Simulation summary

When MnO₄V in Cmmm is calculated with LDA, the volume of the conventional unit cell (Z = 2) is 108.7 Å³ and the volume per atom is 9.060 Å³.
We ran r2SCAN on Cd₂MgTe₅Zn₂ in R3m and found that its volume of the conventional unit cell (hexagonal axes) is 967.6 Å³, its number of formula units Z is 3 and its volume per atom is 32.25 Å³.